Ga4Sb3As (I-42m) was studied in DFT-r2SCAN, where its binding energy Eb of the Frohlich hole polaron equals 2 meV and its binding energy Eb of the Frohlich electron polaron equals 1 meV.